compound & functional & computed least direct gap slope with log volume [eV] & log moment slope with log volume & hydrostatic bulk modulus [GPa] \\
\hline
rhombohedral lacunar spinel GaMo$_{4}$Se$_{8}$ & DFT (r2SCAN) & 0.87 & 0.57 & 83.5 \\